Calculations on AlGa2As3 (P3m1) with PET-MAD-S 1.6 (machine-learned potential) yield a cell volume (Z = 2) of 274.5 Å³.